Q: What does PBEsol+DMFT at 600 K with a fixed double counting, paramagnetic give for ThTcCo (space group Imma) (double counting: fixed, kelvin: 600)?
A: The energy gap from paramagnetic DMFT is 0.0 eV, the effective mass enhancement from dynamical mean-field theory is 1.60, the coefficient of the T-linear electronic heat capacity per formula unit in DMFT is 15.8 mJ/(mol K²), the largest persistent on-site moment along one axis in the paramagnetic DMFT solution is 0.50 Bohr magnetons and the largest instantaneous local magnetic moment along one axis from DMFT is 1.74 Bohr magnetons.